Calculated properties

PtSeTe/HfSSe heterobilayer by HSE06 with r2SCAN's spin-orbit shift (remark: unreliable, as it has next to no gap) → calculated E_g(HfSSe) 1.411 eV, calculated E_g(PtSeTe) 1.131 eV
WSSe/PdSe2 heterobilayer by HSE06 with r2SCAN's spin-orbit shift → calculated E_g(PdSe2) 2.25 eV, calculated E_g(WSSe) 1.90 eV
Sb2Te3 on PtO2 by HSE06 with r2SCAN's spin-orbit shift → calculated E_g(PtO2) 3.43 eV, calculated E_g(Sb2Te3) 0.718 eV
HfS3/In2Se3-oct heterobilayer by HSE06 with r2SCAN's spin-orbit shift → calculated E_g(In2Se3-oct) 1.50 eV, calculated E_g(HfS3) 1.94 eV
MoxW1−xSe2 (x = 0.5)/WSSe heterobilayer by HSE06 with r2SCAN's spin-orbit shift → calculated E_g(WSSe) 1.904 eV, calculated E_g(Mo0.5W0.5Se2) 1.759 eV